Calculated properties

Compound, Space group, Method, Remark, Net magnetic moment [μB per formula unit]
Ta3VN4, P-6m2, r²SCAN, -, 0.00
barium manganese chromium oxide Ba₂MnCrO₆, "P4/mmm, No. 123", HSE, not the ground state, 5.0